Calculations on InGe3N5 in Pm with PET-MAD, harmonic, at constant volume, on a structure that the potential relaxed and DFT didn't yield a MLIP harmonic CV(298 K) of 154.8 J/(mol K).

Calculations on the calcium zinc zirconium oxide Ca23ZnZr4O32 in Amm2 (element: Zn) with a learned potential, harmonic, at constant volume, without any electrons' part, on a structure that the potential relaxed and DFT didn't yield a MLIP harmonic CV(298 K) of 1218 J/(mol K).

With PET-MAD, harmonic, at constant volume, on a structure that the potential relaxed and DFT didn't, we obtain for YHfGe2N5 in Pnma a MLIP harmonic CV(298 K) of 162.0 J/(mol K).

With a learned potential, harmonic, at constant volume, without any electrons' part, on a structure that the potential relaxed and DFT didn't, we obtain for YF3 in P-3c1 a MLIP harmonic CV(298 K) of 84.4 J/(mol K). In experiments on YF3 (orthorhombic, Pnma), the heat capacity is 22.759 cal/(mol K) (298 K).

Calculations on the titanium copper antimonide Ti3Cu3Sb4 in P-3m1 with PET-MAD, harmonic, at constant volume, on a structure that the potential relaxed and DFT didn't yield a MLIP harmonic CV(298 K) of 237 J/(mol K).

Calculations on NiInGe in P4/nmm with PET-MAD, harmonic, at constant volume, on a structure that the potential relaxed and DFT didn't yield a MLIP harmonic CV(298 K) of 71.4 J/(mol K).

Calculations on AgBi2SbO6 in Pbcn with PET-MAD, harmonic, at constant volume, on a structure that the potential relaxed and DFT didn't yield a MLIP harmonic CV(298 K) of 203 J/(mol K).

Calculations on the lanthanum bismuth palladium sulfide LaBiPdS5 in P21 with PET-MAD, harmonic, at constant volume, on a structure that the potential relaxed and DFT didn't yield a MLIP harmonic CV(298 K) of 184.0 J/(mol K).